Simulation summary

ZnCd2Al3Bi3Te3 (Cm)
functional: SevenNet-0 (machine-learned potential)
unit cell volume (24 atoms): 813.6 Å³
volume per atom: 33.90 Å³

ZrTa5Al3C3 (Cm)
functional: r²SCAN+SOC
cell volume (24 atoms): 352.3 Å³